First-principles data

* fcc Zr: DFT (PBEsol) unit cell volume 89.07 Å³, number of atoms in the cell 4